## rhombohedral Bi3SbS3Te3 (#160)
LDA results
cell volume V (hexagonal axes, 30 atoms): 844.9 Å³